Task: estimate the r2SCAN result for Sr2PtAgN in P4/mmm.
Answer: interband ε2 (3 eV) 7.5 and interband ε2 (5 eV) 2.7

Q: What does r2SCAN+rVV10 with HSE06 band edges give for the N_S defect in SrSbS2F in P-1 (Wyckoff position 2i (0.16, 0.38, 0.38))?
A: The zero phonon line (hole capture at charge -1) is 1.16 eV, the relaxation energy (hole capture at charge -1) is 0.46 eV, the mean phonon energy (hole capture at charge -1) is 27 meV, the lower bound on the Huang Rhys factor (hole capture at charge -1) is 17.2, the classical barrier to nonradiative capture (hole capture at charge -1) is 0.27 eV and the emission peak if radiative (hole capture at charge -1) is 0.70 eV.